1. stage-1 RbC8: r2SCAN volume of the unit cell 959.7 Å³, number of atoms in the cell 72
2. hcp Au (P63/mmc): OFR2 volume of the unit cell (2 atoms) 34.44 Å³, volume per atom 17.22 Å³